Simulation summary

GaAl3SbAs3 (space group Pmm2) by HSE06 => conventional cell volume (8 atoms) 195.1 Å³